Computed values

Compound, Space group, Method, Result
LiCa2AgCl6, R3, optPBE-vdW, "unit cell volume (hexagonal axes, Z = 3) 752.8 Å³; volume per atom 25.09 Å³"
CsRbCd2Sb2, No. 99, MACE-MPA-0 (machine-learned potential), volume of the unit cell 223.9 Å³; number of atoms in the cell 6
IrV3O6, No. 160, PBE, volume of the unit cell (hexagonal axes) 632.3 Å³; number of atoms in the cell 30; volume per atom 21.08 Å³
Ni7O8, No. 47, r2SCAN+U, unit-cell volume 142.2 Å³; number of atoms in the cell 15; volume per atom 9.480 Å³
FeCoAl2, No. 225, PBE, unit-cell volume (Z = 4) 187.0 Å³; volume per atom 11.69 Å³
CuYIn, No. 194, PET-OMAD-S (machine-learned potential), cell volume V 124.5 Å³; number of formula units Z 2
Nb4SbO8(PO4)3, No. 81, rev-vdW-DF2, cell volume V 345.0 Å³; number of atoms in the cell 28
In6AlSb7, No. 119, r²SCAN, conventional cell volume (28 atoms) 961.0 Å³
PtNi3, I4/mmm, SevenNet-l3i5 (machine-learned potential), unit cell volume 194.2 Å³; number of formula units Z 4
ZrTi3Pd2, Amm2, r²SCAN, conventional cell volume 204.0 Å³; number of atoms in the cell 12
SnGe, No. 216, GFN1-xTB (tight binding), unit cell volume 226.2 Å³; number of formula units Z 4
C2H7N3O2, No. 2, PET-OMAD-S+D3(BJ) (machine-learned potential), cell volume 211.6 Å³; number of formula units Z 2
MnCo2, P-3m1, PET-OMat-S (machine-learned potential), unit cell volume (3 atoms) 30.68 Å³; volume per atom 10.23 Å³
CdIn4Sb4Se, No. 8, r2SCAN+rVV10, unit-cell volume (Z = 2) 668.6 Å³
Pt5Ge, No. 12, PET-OMat-S (machine-learned potential), cell volume 188.0 Å³; number of atoms in the cell 12
PbGeS2, No. 166, PBEsol, volume of the conventional unit cell (hexagonal axes) 266.7 Å³; number of atoms in the cell 12
Rb2SeCl4I2, No. 139, r²SCAN, volume of the conventional unit cell 603.5 Å³; number of atoms in the cell 18
TiVO4, No. 12, PET-OMat-S (machine-learned potential), unit-cell volume 292.1 Å³; number of formula units Z 4; volume per atom 12.17 Å³
InGa2P3, No. 12, PBEsol, unit-cell volume (24 atoms) 524.2 Å³
Cs2AgEuCl6, No. 225, r²SCAN, cell volume V (40 atoms) 1252 Å³
SnHg2Cd3Se6, No. 5, r²SCAN, unit cell volume (24 atoms) 571.2 Å³; volume per atom 23.80 Å³
Mo5O2F13, No. 65, r²SCAN, unit cell volume 654.8 Å³; number of atoms in the cell 40
LuNbO4, No. 216, SevenNet-0 (machine-learned potential), unit-cell volume 756.5 Å³; number of atoms in the cell 24
Ho2(CO3)(OH)4, No. 14, r2SCAN+rVV10, unit-cell volume 556.1 Å³; number of formula units Z 4; volume per atom 9.930 Å³